ZnBaGe [P63/mmc] by DFT (r2SCAN) => electrons part of heat capacity 0.3 J/(mol K)
YGe3 [Cmcm] by DFT (r2SCAN) => electrons part of heat capacity 0.8 J/(mol K)